Task: estimate the the RPA on formation and cohesion (on r2SCAN's orbitals) result for H$_{5}$Li$_{2}$Pt$_{2}$ in Imma.
Answer: E$_{coh}$ (RPA) 3.07 eV per atom and RPA formation energy -0.22 eV per atom

Task: estimate the the RPA on formation and cohesion (on r2SCAN's orbitals) result for Ba$_{2}$CaO$_{6}$Se in Fm-3m.
Answer: E$_{coh}$ (RPA) 4.66 eV per atom and RPA formation energy -2.44 eV per atom

Q: What does the RPA on formation and cohesion (on r2SCAN's orbitals) give for MnPt in P4/mmm?
A: The E$_{coh}$ (RPA) is 4.75 eV per atom.

Task: estimate the the RPA on formation and cohesion (on r2SCAN's orbitals) result for BaMg$_{2}$P$_{2}$ in P-3m1.
Answer: E$_{coh}$ (RPA) 3.39 eV per atom and RPA formation energy -1.15 eV per atom

Task: estimate the the RPA on formation and cohesion (on r2SCAN's orbitals) result for Al2CO in R-3m.
Answer: E$_{coh}$ (RPA) 5.52 eV per atom and RPA formation energy -1.51 eV per atom

Q: What does the RPA on formation and cohesion (on r2SCAN's orbitals) give for Al$_{2}$BeN$_{4}$Si in I-42m?
A: The E$_{coh}$ (RPA) is 5.58 eV per atom and the RPA formation energy is -1.43 eV per atom.

Q: What does the RPA on formation and cohesion (on r2SCAN's orbitals) give for CaGe$_{3}$ in I4/mmm?
A: The E$_{coh}$ (RPA) is 3.47 eV per atom and the RPA formation energy is -0.18 eV per atom.